Simulation summary

r²SCAN+U run on zinc cobalt fluoride ZnCo3F8 [#21], at a temperature of 300 K finished: percentage ratio of third-order to harmonic forces under classical thermal sampling = 23, % of heat-carrying phonon scattering from 4ph processes = 11, wave-like tunneling share of κL in percent = 10
r2SCAN run on Ca2MgS3 [P-3m1], at 600 K finished: percentage ratio of third-order to harmonic forces under classical thermal sampling = 25, % of heat-carrying phonon scattering from 4ph processes = 27, wave-like tunneling share of κL in percent = 11
r2SCAN run on barium copper scandium oxide Ba2CuScO4 [#123], at a temperature of 300 K finished: percentage ratio of third-order to harmonic forces under classical thermal sampling = 17, % of heat-carrying phonon scattering from 4ph processes = 13, wave-like tunneling share of κL in percent = 7
r2SCAN run on Ag5BS4 [#59], at a temperature of 300 K finished: percentage ratio of third-order to harmonic forces under classical thermal sampling = 22, % of heat-carrying phonon scattering from 4ph processes = 20, wave-like tunneling share of κL in percent = 40
r²SCAN+U run on nickel hafnium tin oxide Ni2HfSnO6 [#146], at a temperature of 300 K finished: percentage ratio of third-order to harmonic forces under classical thermal sampling = 16, % of heat-carrying phonon scattering from 4ph processes = 3, wave-like tunneling share of κL in percent = 2
r2SCAN run on ScAlO3 perovskite [#62], at a temperature of 600 K finished: percentage ratio of third-order to harmonic forces under classical thermal sampling = 16, % of heat-carrying phonon scattering from 4ph processes = 12, wave-like tunneling share of κL in percent = 19
r2SCAN run on TbCuB5O10 [Ibam], at 600 K finished: percentage ratio of third-order to harmonic forces under classical thermal sampling = 18, % of heat-carrying phonon scattering from 4ph processes = 22, wave-like tunneling share of κL in percent = 33
r2SCAN run on delta-Al(OH)3, at a temperature of 300 K finished: percentage ratio of third-order to harmonic forces under classical thermal sampling = 15
r²SCAN+rVV10 run on AgGaSiSe4 [I-4], at 600 K finished: percentage ratio of third-order to harmonic forces under classical thermal sampling = 26, % of heat-carrying phonon scattering from 4ph processes = 27, wave-like tunneling share of κL in percent = 14
r2SCAN run on NaGaCr2O8 [C2/m], at 300 K finished: percentage ratio of third-order to harmonic forces under classical thermal sampling = 14, % of heat-carrying phonon scattering from 4ph processes = 21, wave-like tunneling share of κL in percent = 15
r2SCAN run on trigonal Cr2S3, at a temperature of 600 K finished: percentage ratio of third-order to harmonic forces under classical thermal sampling = 23, % of heat-carrying phonon scattering from 4ph processes = 7
r²SCAN+rVV10 run on copper indium selenide CuInSe2 [#115], at a temperature of 300 K finished: percentage ratio of third-order to harmonic forces under classical thermal sampling = 22, % of heat-carrying phonon scattering from 4ph processes = 22, wave-like tunneling share of κL in percent = 1
r2SCAN run on lithium indium sulfide LiInS2 [#33], at a temperature of 300 K finished: percentage ratio of third-order to harmonic forces under classical thermal sampling = 22, % of heat-carrying phonon scattering from 4ph processes = 11, wave-like tunneling share of κL in percent = 2
r2SCAN run on EuBi2O4Cl [#123], at a temperature of 600 K finished: percentage ratio of third-order to harmonic forces under classical thermal sampling = 21, % of heat-carrying phonon scattering from 4ph processes = 15, wave-like tunneling share of κL in percent = 9
r2SCAN run on Na2Si2O5 [#14], at a temperature of 600 K finished: percentage ratio of third-order to harmonic forces under classical thermal sampling = 20, % of heat-carrying phonon scattering from 4ph processes = 19, wave-like tunneling share of κL in percent = 35
r²SCAN+U run on Sr2Mn2O5 [Pbam], at 300 K finished: percentage ratio of third-order to harmonic forces under classical thermal sampling = 16, % of heat-carrying phonon scattering from 4ph processes = 7, wave-like tunneling share of κL in percent = 9